{"compound": "BaCa(CO3)2", "space_group": "P21/m", "system": "K on Ba's site, in the growth that favours it most", "method": "r2SCAN with HSE06 band edges", "remark": "further charges may be stable", "E_form (EF at midgap) [eV]": -1.17}
{"compound": "Co₆ScSi₆", "space_group": "#191", "method": "r2SCAN meta-GGA", "principal EFG component Vzz at the Sc site [×10²¹ V/m²]": -1.36, "EFG asymmetry (Sc)": 0.00, "Sc quadrupolar coupling magnitude [MHz]": 7.26, "highest nuclear quadrupole resonance frequency of scandium [MHz]": 1.56, "principal EFG component Vzz at the Co site [×10²¹ V/m²]": -3.05, "EFG asymmetry (Co)": 0.29}